compound & symmetry & theory & result & experimental value \\
\hline
gadolinium digermanate & #1 & r2SCAN & G-modulus 48 GPa; E 126 GPa & - \\
ZnFeO$_3$ & #2 & r2SCAN+U & G-modulus 54.8 GPa; E 148 GPa; Poisson's ratio 0.35; crystallographic density D$_x$ 5.58 g cm⁻³; bulk modulus B 164 GPa; universal anisotropy factor A$_U$ 1.6 & - \\
VIr$_3$Ga$_2$ & #123 & r2SCAN & G-modulus 104 GPa; E 274 GPa; Poisson's ratio 0.32; crystallographic density D$_x$ 15.4 g cm⁻³; bulk modulus B 254 GPa; universal anisotropy factor A$_U$ 0.78 & - \\
mercury cobalt thiocyanate & #82 & r2SCAN & G-modulus 4.4 GPa; E 11.3 GPa; Poisson's ratio 0.29; crystallographic density D$_x$ 2.89 g cm⁻³; bulk modulus B 6.4 GPa; universal anisotropy factor A$_U$ 3.4 & - \\
KSnAs & #186 & r2SCAN+rVV10 & G-modulus 20 GPa; E 49 GPa & - \\
ordered TiCoCuGa$_{0.5}$Al$_{0.5}$ & #115 & r2SCAN & G-modulus 81.4 GPa; E 208 GPa; Poisson's ratio 0.28; crystallographic density D$_x$ 7.02 g cm⁻³; bulk modulus B 155 GPa; universal anisotropy factor A$_U$ 1.1 & - \\
Ti$_4$Mo & #87 & r2SCAN & G-modulus 41 GPa; E 111 GPa & - \\
C$_7$H$_{10}$FN$_3$O$_3$S & #2 & r2SCAN+rVV10 & G-modulus 5.3 GPa; E 14.2 GPa; Poisson's ratio 0.34; crystallographic density D$_x$ 1.63 g cm⁻³; bulk modulus B 12.5 GPa; universal anisotropy factor A$_U$ 2.3 & - \\
V$_3$IrPt$_2$ & #123 & r2SCAN & G-modulus 135 GPa; E 340 GPa; Poisson's ratio 0.26; crystallographic density D$_x$ 14.5 g cm⁻³; bulk modulus B 235 GPa; universal anisotropy factor A$_U$ 0.75 & - \\
δ-Ni$_2$Al$_3$ & - & r2SCAN & G-modulus 100 GPa; E 244 GPa & Young's modulus = 224 GPa \\
HfTi$_2$N$_3$ & #71 & r2SCAN & G-modulus 179 GPa; E 442 GPa; Poisson's ratio 0.24; crystallographic density D$_x$ 8.51 g cm⁻³; bulk modulus B 280 GPa; universal anisotropy factor A$_U$ 0.16 & - \\
Ti$_4$NiBi$_2$ & #140 & r2SCAN & G-modulus 53 GPa & - \\
SrMgPdSn$_2$ & #129 & r2SCAN & G-modulus 27.6 GPa; E 71.6 GPa; Poisson's ratio 0.30; crystallographic density D$_x$ 5.96 g cm⁻³; bulk modulus B 58.3 GPa; universal anisotropy factor A$_U$ 0.29 & - \\
Tb2Ni5C3 & P4/mbm & r2SCAN & G-modulus 76.2 GPa; E 199 GPa; Poisson's ratio 0.31; crystallographic density D$_x$ 8.45 g cm⁻³; bulk modulus B 168 GPa; universal anisotropy factor A$_U$ 0.62 & - \\
Mg$_2$Ir$_2$Ga & #127 & r2SCAN & G-modulus 57.5 GPa; E 151 GPa; Poisson's ratio 0.31; crystallographic density D$_x$ 9.97 g cm⁻³; bulk modulus B 126 GPa; universal anisotropy factor A$_U$ 1.0 & - \\
AgIrF$_5$ & #15 & r2SCAN & G-modulus 13.4 GPa; E 35.1 GPa; Poisson's ratio 0.31; crystallographic density D$_x$ 5.97 g cm⁻³; bulk modulus B 27.6 GPa; universal anisotropy factor A$_U$ 1.7 & - \\